Compound & Space group & Theory & Remark & Result \\
\hline
monoclinic Ca$_2$LaSbO$_6$ & Pc & DFT (r2SCAN) & signs depend on the cell's orientation & clamped-ion electro-optic coefficient r$_{23}$ -0.49 pm/V; clamped-ion electro-optic coefficient r$_{51}$ 0.49 pm/V; clamped-ion electro-optic coefficient r$_{42}$ -0.50 pm/V; clamped-ion electro-optic coefficient r$_{13}$ 0.47 pm/V; clamped-ion electro-optic coefficient r$_{11}$ -0.20 pm/V; clamped-ion electro-optic coefficient r$_{31}$ 0.20 pm/V \\
tetragonal Na$_5$Nd$_4$Si$_4$O$_{16}$F & I$\bar{4}$ & DFT (r2SCAN) & signs depend on the cell's orientation & clamped-ion electro-optic coefficient r$_{63}$ 0.00 pm/V; clamped-ion electro-optic coefficient r$_{41}$ 0.00 pm/V; clamped-ion electro-optic coefficient r$_{13}$ 0.13 pm/V; clamped-ion electro-optic coefficient r$_{51}$ 0.13 pm/V \\
orthorhombic BaAu$_2$GeS$_4$ & I222 & r2SCAN and r2SCAN+rVV10 & signs depend on the cell's orientation & clamped-ion electro-optic coefficient r$_{41}$ -1.62 pm/V; clamped-ion electro-optic coefficient r$_{52}$ -1.41 pm/V; clamped-ion electro-optic coefficient r$_{63}$ -1.33 pm/V \\
triclinic AgZn$_3$InS$_5$ & P1 & DFT (r2SCAN) & signs depend on the cell's orientation & clamped-ion electro-optic coefficient r$_{11}$ -1.63 pm/V; clamped-ion electro-optic coefficient r$_{31}$ 0.69 pm/V; clamped-ion electro-optic coefficient r$_{53}$ 0.68 pm/V; clamped-ion electro-optic coefficient r$_{21}$ 0.57 pm/V; clamped-ion electro-optic coefficient r$_{62}$ 0.56 pm/V; clamped-ion electro-optic coefficient r$_{13}$ -0.20 pm/V \\